{"compound": "RbKCoBr4", "space_group": "P21/m, monoclinic", "method": "r2SCAN+U+rVV10", "unsigned quadrupole coupling constant (QCC) of K [MHz]": 1.49, "highest NQR transition frequency for K [MHz]": 0.783, "cobalt electric field gradient (Vzz) [×10²¹ V/m²]": 0.95, "ηQ(Co)": 0.34, "unsigned quadrupole coupling constant (QCC) of Co [MHz]": 9.64, "highest NQR transition frequency for Co [MHz]": 2.04}
{"compound": "Rb5NbS4Cl2", "space_group": "Amm2", "method": "r2SCAN+rVV10", "unsigned quadrupole coupling constant (QCC) of Cl [MHz]": 3.49, "highest NQR transition frequency for Cl [MHz]": 1.75}
{"compound": "Ca2IrAl3", "space_group": "P63/mmc, hexagonal", "method": "DFT-r2SCAN", "unsigned quadrupole coupling constant (QCC) of Al [MHz]": 8.81, "highest NQR transition frequency for Al [MHz]": 2.56}
{"compound": "HgAl2GeI8", "space_group": "C2/m, monoclinic", "method": "r2SCAN+rVV10", "unsigned quadrupole coupling constant (QCC) of Ge [MHz]": 1.31, "highest NQR transition frequency for Ge [MHz]": 0.219}
{"compound": "Ba2CuAl4Si3", "space_group": "P-4m2", "method": "DFT-r2SCAN", "unsigned quadrupole coupling constant (QCC) of Cu [MHz]": 24.4, "highest NQR transition frequency for Cu [MHz]": 12.2}
{"compound": "Cr2VI6", "space_group": "C2/m, monoclinic", "method": "r2SCAN+U+rVV10", "unsigned quadrupole coupling constant (QCC) of V [MHz]": 3.33, "highest NQR transition frequency for V [MHz]": 0.713}
{"compound": "CuCrRuO6", "space_group": "Cc, monoclinic", "method": "r2SCAN+U", "unsigned quadrupole coupling constant (QCC) of Cr [MHz]": 12.8, "highest NQR transition frequency for Cr [MHz]": 6.41, "ruthenium electric field gradient (Vzz) [×10²¹ V/m²]": -3.61, "ηQ(Ru)": 0.82, "unsigned quadrupole coupling constant (QCC) of Ru [MHz]": 40.1, "highest NQR transition frequency for Ru [MHz]": 10.9}
{"compound": "BiZrTaO6", "space_group": "P-31c, trigonal", "method": "DFT-r2SCAN", "unsigned quadrupole coupling constant (QCC) of Zr [MHz]": 25.7, "highest NQR transition frequency for Zr [MHz]": 7.71, "tantalum electric field gradient (Vzz) [×10²¹ V/m²]": 8.40, "ηQ(Ta)": 0.00, "unsigned quadrupole coupling constant (QCC) of Ta [MHz]": 644, "highest NQR transition frequency for Ta [MHz]": 138}
{"compound": "KGeBrF2", "space_group": "P21/m, monoclinic", "method": "r2SCAN+rVV10", "unsigned quadrupole coupling constant (QCC) of Ge [MHz]": 82.3, "highest NQR transition frequency for Ge [MHz]": 13.6, "bromine electric field gradient (Vzz) [×10²¹ V/m²]": 22.4, "ηQ(Br)": 0.05, "unsigned quadrupole coupling constant (QCC) of Br [MHz]": 167, "highest NQR transition frequency for Br [MHz]": 83.5}
{"compound": "Sr2Pt2Cu", "space_group": "Immm, orthorhombic", "method": "DFT-r2SCAN", "unsigned quadrupole coupling constant (QCC) of Cu [MHz]": 30.9, "highest NQR transition frequency for Cu [MHz]": 16.8}
{"compound": "CaRh2Ga2B", "space_group": "P4/mmm, tetragonal", "method": "DFT-r2SCAN", "unsigned quadrupole coupling constant (QCC) of B [MHz]": 1.78, "highest NQR transition frequency for B [MHz]": 0.892}
{"compound": "Zr10Zn3Bi3", "space_group": "P-62m, hexagonal", "method": "DFT-r2SCAN", "unsigned quadrupole coupling constant (QCC) of Bi [MHz]": 230, "highest NQR transition frequency for Bi [MHz]": 36.9}
{"compound": "KCu2TeCl8", "space_group": "P-1, triclinic", "method": "r2SCAN+U+rVV10", "unsigned quadrupole coupling constant (QCC) of Cu [MHz]": 35.9, "highest NQR transition frequency for Cu [MHz]": 18.4, "tellurium electric field gradient (Vzz) [×10²¹ V/m²]": -9.84, "ηQ(Te)": 0.51}
{"compound": "NaGeH", "space_group": "P21/m", "method": "DFT-r2SCAN", "unsigned quadrupole coupling constant (QCC) of Ge [MHz]": 42.5, "highest NQR transition frequency for Ge [MHz]": 6.88, "hydrogen electric field gradient (Vzz) [×10²¹ V/m²]": 0.95, "ηQ(H)": 0.12, "unsigned quadrupole coupling constant (QCC) of H [MHz]": 0.066, "highest NQR transition frequency for H [MHz]": 0.051}
{"compound": "RbNp2SbS8", "space_group": "Cm, monoclinic", "method": "r2SCAN+rVV10", "unsigned quadrupole coupling constant (QCC) of Sb [MHz]": 286, "highest NQR transition frequency for Sb [MHz]": 79.7}
{"compound": "BaAu2SbSe4", "space_group": "I222, orthorhombic", "method": "r2SCAN+rVV10", "unsigned quadrupole coupling constant (QCC) of Sb [MHz]": 25.4, "highest NQR transition frequency for Sb [MHz]": 7.15, "selenium electric field gradient (Vzz) [×10²¹ V/m²]": -27.9, "ηQ(Se)": 0.73}